Computed values

Task: estimate the r2SCAN+D3(BJ)-ATM+SOC result for In2SeS (space group P63mc).
Answer: unit cell volume 450.2 Å³ and number of formula units Z 4

Task: estimate the DFT (PBEsol) result for WNi3 (space group I4/mmm).
Answer: unit cell volume (Z = 2) 92.01 Å³

Task: estimate the r2SCAN meta-GGA result for TaNb$_2$B$_4$ (space group Immm).
Answer: unit cell volume 145.6 Å³ and number of formula units Z 2

Q: What does SevenNet-l3i5 (machine-learned potential) give for ZnIn2Te4 (space group I-4)?
A: The unit cell volume (14 atoms) is 490.7 Å³.

Task: estimate the MS0 result for Nb$_{10}$MnRe (space group I4/mmm).
Answer: unit cell volume (Z = 2) 405.4 Å³

Task: estimate the HSE06 hybrid DFT result for YNi$_4$In (space group F$\bar{4}$3m).
Answer: unit cell volume (Z = 4) 341.9 Å³

Task: estimate the r2SCAN+U+rVV10 result for Br6 Fe1 Hg1 Rb2 (space group C2/m).
Answer: unit cell volume (20 atoms) 618.4 Å³ and volume per atom 30.92 Å³

Q: What does MACE-MPA-0 (machine-learned potential) give for Nb (space group Fd$\bar{3}$m)?
A: The unit cell volume (24 atoms) is 455.1 Å³ and the volume per atom is 18.96 Å³.

Q: What does r2SCAN+rVV10 give for La4Ir2Au (space group R-3m)?
A: The unit cell volume (hexagonal axes, Z = 3) is 635.7 Å³.

Task: estimate the r2SCAN+rVV10 result for Rb$_2$ZrSe$_6$ (space group P3).
Answer: unit cell volume (9 atoms) 258.7 Å³ and volume per atom 28.74 Å³

Task: estimate the r2SCAN meta-GGA result for Zr$_3$N (space group R$\bar{3}$c).
Answer: unit cell volume (hexagonal axes, 24 atoms) 438.0 Å³ and volume per atom 18.25 Å³

Task: estimate the r2SCAN meta-GGA result for D022 ZrAl3 (space group I4/mmm).
Answer: unit cell volume 139.7 Å³, number of atoms in the cell 8 and volume per atom 17.46 Å³